## RbCu2VSeS3 (space group Ama2)
r2SCAN meta-GGA results
unit cell volume: 761.0 Å³
number of atoms in the cell: 32

## Mo₂CeO₇ (space group P2₁/m)
r²SCAN+U results
cell volume V: 257.8 Å³
number of formula units Z: 2
volume per atom: 12.89 Å³